Computed values

According to r²SCAN+rVV10, GaInZnTe2Se2 (space group P1) (at 600 K) has a cubic anharmonic force as a percentage of the harmonic force at classical thermal displacements of 27, a four-phonon percentage of the total scattering rate of heat-carrying phonons of 16 and a tunnelling contribution as a percentage of thermal conductivity of 4.